Simulation summary

Within r2SCAN with spin–orbit coupling, tetragonal CuGa₃As₂Te₂ (No. 115) (remark: The undoped crystal's own electrons and holes change the coefficient by 10 μV/K or more up to 10¹⁹ per cm³ at 600 K and up to 10¹⁹ at 900 K, and the second set's often at heavier doping and lower temperature too. Those values, of which some even have their sign reversed, hang on the gap, and on giving electrons and holes the same relaxation time. r2SCAN usually makes a gap too narrow. HSE06 gives these bands a gap of 0.80 eV) is found to have an undoped Seebeck coefficient at 300 K of -346 uV/K, an undoped Seebeck coefficient at 600 K of -216 uV/K and an undoped Seebeck coefficient at 900 K of -172 uV/K.

Within r2SCAN with spin–orbit coupling, orthorhombic CaCu₂O₄ (No. 53) (remark: The undoped crystal's own electrons and holes change the coefficient by 10 μV/K or more up to 10¹⁹ per cm³ at 900 K, and the second set's often at heavier doping and lower temperature too. Those values, of which some even have their sign reversed, hang on the gap, and on giving electrons and holes the same relaxation time. r2SCAN usually makes a gap too narrow) is found to have an a-axis Seebeck coefficient αa (undoped, T = 600 K) of -587 uV/K, an a-axis Seebeck coefficient αa (undoped, T = 900 K) of -478 uV/K, a Seebeck coefficient Sb of the undoped material at 600 K of 979 uV/K, a Seebeck coefficient Sb of the undoped material at 900 K of 689 uV/K, a thermoelectric power of the undoped crystal parallel to the c axis at 600 K of -891 uV/K and a thermoelectric power of the undoped crystal parallel to the c axis at 900 K of -542 uV/K.

Within r2SCAN with spin–orbit coupling, Ga4As3P (P-43m) is found to have an undoped Seebeck coefficient at 900 K of -405 uV/K.

Within HSE06 with spin–orbit coupling, tetragonal Nb₂Rh₂InSb (No. 122) is found to have an undoped Seebeck coefficient at 600 K of -64 uV/K and an undoped Seebeck coefficient at 900 K of -23 uV/K.

monoclinic ordered Hg₀.₅Cd₀.₅Te (No. 8) was studied in r2SCAN with spin–orbit coupling (remark: The undoped crystal's own electrons and holes change the coefficient by 10 μV/K or more up to 10¹⁸ per cm³ at 300 K, up to 10¹⁹ at 600 K and up to 10¹⁹ at 900 K, and the second set's often at heavier doping and lower temperature too. Those values, of which some even have their sign reversed, hang on the gap, and on giving electrons and holes the same relaxation time. r2SCAN usually makes a gap too narrow. HSE06 gives these bands a gap of 0.46 eV), where its undoped Seebeck coefficient at 300 K equals -142 uV/K, its undoped Seebeck coefficient at 600 K equals -97 uV/K and its undoped Seebeck coefficient at 900 K equals -82 uV/K.

Within r2SCAN with spin–orbit coupling, CuPt-ordered InGaP2 (R3m) is found to have an undoped Seebeck coefficient at 600 K of -502 uV/K and an undoped Seebeck coefficient at 900 K of -315 uV/K.

monoclinic LaSiP₃ (No. 14) was studied in r2SCAN with spin–orbit coupling (remark: The undoped crystal's own electrons and holes change the coefficient by 10 μV/K or more up to 10¹⁸ per cm³ at 900 K, and the second set's often at heavier doping and lower temperature too. Those values hang on the gap, and on giving electrons and holes the same relaxation time. r2SCAN usually makes a gap too narrow. HSE06 gives these bands a gap of 1.27 eV), where its undoped Seebeck coefficient at 600 K equals -169 uV/K and its undoped Seebeck coefficient at 900 K equals -124 uV/K.

Within r2SCAN with spin–orbit coupling, Cd2OS (I-42d) (remark: The undoped crystal's own electrons and holes change the coefficient by 10 μV/K or more up to 10¹⁸ per cm³ at 600 K and up to 10¹⁹ at 900 K, and the second set's often at heavier doping and lower temperature too. Those values, of which some even have their sign reversed, hang on the gap, and on giving electrons and holes the same relaxation time. r2SCAN usually makes a gap too narrow. HSE06 gives these bands a gap of 1.33 eV) is found to have an a-axis Seebeck coefficient αa (undoped, T = 600 K) of -466 uV/K, an a-axis Seebeck coefficient αa (undoped, T = 900 K) of -306 uV/K, a thermoelectric power of the undoped crystal parallel to the c axis at 600 K of -430 uV/K and a thermoelectric power of the undoped crystal parallel to the c axis at 900 K of -290 uV/K.

Bi2GeS4 (R-3m) was studied in HSE06 with spin–orbit coupling, where its a-axis Seebeck coefficient αa (undoped, T = 600 K) equals -228 uV/K, its a-axis Seebeck coefficient αa (undoped, T = 900 K) equals -140 uV/K, its thermoelectric power of the undoped crystal parallel to the c axis at 600 K equals 636 uV/K and its thermoelectric power of the undoped crystal parallel to the c axis at 900 K equals 534 uV/K.

Li2BaCd2Ge2 (R-3m) was studied in HSE06 with spin–orbit coupling, where its thermoelectric power of the undoped crystal parallel to the c axis at 300 K equals -37 uV/K, its thermoelectric power of the undoped crystal parallel to the c axis at 600 K equals -67 uV/K and its thermoelectric power of the undoped crystal parallel to the c axis at 900 K equals -85 uV/K.

Within r2SCAN with spin–orbit coupling, TbRhSi3 (I4mm) (remark: The undoped crystal's own electrons and holes change the coefficient by 10 μV/K or more up to 10²¹ per cm³ at 300 K, up to 10²¹ at 600 K and up to 10²¹ at 900 K, and the second set's often at heavier doping and lower temperature too. Those values hang on the overlap, and on giving electrons and holes the same relaxation time. In the DFT code and without spin-orbit coupling, HSE06 gives these bands no gap) is found to have an undoped Seebeck coefficient at 300 K of 3 uV/K, an undoped Seebeck coefficient at 600 K of 5 uV/K and an undoped Seebeck coefficient at 900 K of 5 uV/K.

SnGeS2 (Pmc21) was studied in HSE06 with spin–orbit coupling, where its a-axis Seebeck coefficient αa (undoped, T = 600 K) equals 379 uV/K, its a-axis Seebeck coefficient αa (undoped, T = 900 K) equals 202 uV/K, its Seebeck coefficient Sb of the undoped material at 600 K equals -330 uV/K, its Seebeck coefficient Sb of the undoped material at 900 K equals -386 uV/K, its thermoelectric power of the undoped crystal parallel to the c axis at 600 K equals -575 uV/K and its thermoelectric power of the undoped crystal parallel to the c axis at 900 K equals -378 uV/K.

tetragonal ZrCuGeAs (No. 129) was studied in r2SCAN with spin–orbit coupling (remark: The undoped crystal's own electrons and holes change the coefficient by 10 μV/K or more up to 10²¹ per cm³ at 300 K, up to 10²¹ at 600 K and up to 10²¹ at 900 K, and the second set's often at heavier doping and lower temperature too. Those values, of which some even have their sign reversed, hang on the overlap, and on giving electrons and holes the same relaxation time. r2SCAN can close a real gap), where its undoped Seebeck coefficient at 600 K equals -16 uV/K and its undoped Seebeck coefficient at 900 K equals -17 uV/K.

Within HSE06 with spin–orbit coupling, Sr3SiO (Pnma) is found to have an a-axis Seebeck coefficient αa (undoped, T = 600 K) of 66 uV/K, an a-axis Seebeck coefficient αa (undoped, T = 900 K) of 24 uV/K, a Seebeck coefficient Sb of the undoped material at 600 K of -121 uV/K, a Seebeck coefficient Sb of the undoped material at 900 K of -61 uV/K, a thermoelectric power of the undoped crystal parallel to the c axis at 600 K of 89 uV/K and a thermoelectric power of the undoped crystal parallel to the c axis at 900 K of 36 uV/K.

monoclinic BaAg₂GeSe₂S₂ (No. 5) was studied in r2SCAN with spin–orbit coupling (remark: The undoped crystal's own electrons and holes change the coefficient by 10 μV/K or more up to 10¹⁸ per cm³ at 900 K, and the second set's often at heavier doping and lower temperature too. Those values hang on the gap, and on giving electrons and holes the same relaxation time. r2SCAN usually makes a gap too narrow. HSE06 gives these bands a gap of 1.29 eV), where its undoped Seebeck coefficient at 600 K equals -64 uV/K and its undoped Seebeck coefficient at 900 K equals -41 uV/K.

Cu2InGaTe2Se2 (C2) was studied in HSE06 with spin–orbit coupling, where its S (undoped, highest-σ direction, 600 K) equals -362 uV/K, its S (undoped, highest-σ direction, 900 K) equals -261 uV/K, its zero-doping Seebeck coefficient at 600 K in the second most conductive principal direction equals -548 uV/K, its zero-doping Seebeck coefficient at 900 K in the second most conductive principal direction equals -358 uV/K, its intrinsic S at T = 600 K along the principal axis with the smallest σ equals -482 uV/K and its intrinsic S at T = 900 K along the principal axis with the smallest σ equals -318 uV/K.

Within HSE06 with spin–orbit coupling, trigonal Rb₂PtC₂ (No. 164) is found to have an a-axis Seebeck coefficient αa (undoped, T = 900 K) of -918 uV/K and a thermoelectric power of the undoped crystal parallel to the c axis at 900 K of 99 uV/K.

Within r2SCAN with spin–orbit coupling, tetragonal silver indium sulfide (remark: The undoped crystal's own electrons and holes change the coefficient by 10 μV/K or more up to 10¹⁸ per cm³ at 900 K, and the second set's often at heavier doping and lower temperature too. Those values hang on the gap, and on giving electrons and holes the same relaxation time. r2SCAN usually makes a gap too narrow. HSE06 gives these bands a gap of 1.48 eV) is found to have an undoped Seebeck coefficient at 600 K of -515 uV/K and an undoped Seebeck coefficient at 900 K of -352 uV/K.

Within HSE06 with spin–orbit coupling, LaBiO2Te (I4mm) is found to have an a-axis Seebeck coefficient αa (undoped, T = 600 K) of -231 uV/K, an a-axis Seebeck coefficient αa (undoped, T = 900 K) of -49 uV/K, a thermoelectric power of the undoped crystal parallel to the c axis at 600 K of -865 uV/K and a thermoelectric power of the undoped crystal parallel to the c axis at 900 K of -685 uV/K.

Within HSE06 with spin–orbit coupling, triclinic calcium triphosphide (No. 2) is found to have an intrinsic S at T = 300 K along the principal axis with the smallest σ of -528 uV/K, an intrinsic S at T = 600 K along the principal axis with the smallest σ of -303 uV/K and an intrinsic S at T = 900 K along the principal axis with the smallest σ of -219 uV/K.

Within HSE06 with spin–orbit coupling, anti-Ruddlesden-Popper Sr4Sb2O (I4/mmm) is found to have an undoped Seebeck coefficient at 900 K of -238 uV/K.

Within HSE06 with spin–orbit coupling, trigonal CuScS₂ (No. 156) is found to have an undoped Seebeck coefficient at 900 K of 73 uV/K.

Within r2SCAN with spin–orbit coupling, monoclinic BiP₅ (No. 11) (remark: The undoped crystal's own electrons and holes change the coefficient by 10 μV/K or more up to 10²⁰ per cm³ at 300 K, up to 10²⁰ at 600 K and up to 10²⁰ at 900 K, and the second set's often at heavier doping and lower temperature too. Those values, of which some even have their sign reversed, hang on the overlap, and on giving electrons and holes the same relaxation time. r2SCAN can close a real gap. HSE06 gives these bands no gap) is found to have a S (undoped, highest-σ direction, 300 K) of -28 uV/K, a S (undoped, highest-σ direction, 600 K) of -30 uV/K, a S (undoped, highest-σ direction, 900 K) of -27 uV/K, a zero-doping Seebeck coefficient at 300 K in the second most conductive principal direction of 19 uV/K, a zero-doping Seebeck coefficient at 600 K in the second most conductive principal direction of 37 uV/K and a zero-doping Seebeck coefficient at 900 K in the second most conductive principal direction of 51 uV/K.

Within HSE06 with spin–orbit coupling, Sr6SbP3 (P21/m) is found to have a S (undoped, highest-σ direction, 900 K) of 365 uV/K, a zero-doping Seebeck coefficient at 900 K in the second most conductive principal direction of -812 uV/K and an intrinsic S at T = 900 K along the principal axis with the smallest σ of -828 uV/K.

monoclinic RbAuI₃ (No. 12) was studied in r2SCAN with spin–orbit coupling (remark: The undoped crystal's own electrons and holes change the coefficient by 10 μV/K or more up to 10¹⁹ per cm³ at 600 K and up to 10²⁰ at 900 K, and the second set's often at heavier doping and lower temperature too. Those values, of which some even have their sign reversed, hang on the gap, and on giving electrons and holes the same relaxation time. r2SCAN usually makes a gap too narrow. HSE06 gives these bands a gap of 0.79 eV), where its intrinsic S at T = 300 K along the principal axis with the smallest σ equals 1007 uV/K, its intrinsic S at T = 600 K along the principal axis with the smallest σ equals 645 uV/K and its intrinsic S at T = 900 K along the principal axis with the smallest σ equals 466 uV/K.

Within HSE06 with spin–orbit coupling, CdZnSeS (R3m) is found to have an a-axis Seebeck coefficient αa (undoped, T = 900 K) of -447 uV/K and a thermoelectric power of the undoped crystal parallel to the c axis at 900 K of -870 uV/K.

orthorhombic AgCd₂GaS₄ (No. 31) was studied in r2SCAN with spin–orbit coupling, where its undoped Seebeck coefficient at 900 K equals -748 uV/K.

Within r2SCAN with spin–orbit coupling, rhombohedral HgIn₄P₄S (No. 160) (remark: The undoped crystal's own electrons and holes change the coefficient by 10 μV/K or more up to 10¹⁸ per cm³ at 900 K, and the second set's often at heavier doping and lower temperature too. Those values hang on the gap, and on giving electrons and holes the same relaxation time. r2SCAN usually makes a gap too narrow. HSE06 gives these bands a gap of 1.16 eV) is found to have an undoped Seebeck coefficient at 600 K of -505 uV/K and an undoped Seebeck coefficient at 900 K of -330 uV/K.

Within r2SCAN with spin–orbit coupling, rhombohedral B₆C (No. 166) (remark: The undoped crystal's own electrons and holes change the coefficient by 10 μV/K or more up to 10²¹ per cm³ at 300 K, up to 10²¹ at 600 K and up to 10²¹ at 900 K, and the second set's often at heavier doping and lower temperature too. Those values hang on the overlap, and on giving electrons and holes the same relaxation time. r2SCAN can close a real gap) is found to have an undoped Seebeck coefficient at 300 K of 47 uV/K, an undoped Seebeck coefficient at 600 K of 45 uV/K and an undoped Seebeck coefficient at 900 K of 36 uV/K.

Within r2SCAN with spin–orbit coupling, orthorhombic SrMgGe (No. 62) (remark: The undoped crystal's own electrons and holes change the coefficient by 10 μV/K or more up to 10¹⁹ per cm³ at 600 K and up to 10²⁰ at 900 K, and the second set's often at heavier doping and lower temperature too. Those values, of which some even have their sign reversed, hang on the gap, and on giving electrons and holes the same relaxation time. r2SCAN usually makes a gap too narrow. HSE06 gives these bands a gap of 0.35 eV) is found to have an undoped Seebeck coefficient at 300 K of -188 uV/K, an undoped Seebeck coefficient at 600 K of -94 uV/K and an undoped Seebeck coefficient at 900 K of -57 uV/K.

Within r2SCAN with spin–orbit coupling, tetragonal Nb₂Co₂GaBi (No. 122) (remark: The undoped crystal's own electrons and holes change the coefficient by 10 μV/K or more up to 10¹⁹ per cm³ at 900 K, and the second set's often at heavier doping and lower temperature too. Those values hang on the gap, and on giving electrons and holes the same relaxation time. HSE06 gives these bands a gap of 1.25 eV) is found to have an a-axis Seebeck coefficient αa (undoped, T = 600 K) of -14 uV/K, an a-axis Seebeck coefficient αa (undoped, T = 900 K) of -118 uV/K, a thermoelectric power of the undoped crystal parallel to the c axis at 600 K of -92 uV/K and a thermoelectric power of the undoped crystal parallel to the c axis at 900 K of -93 uV/K.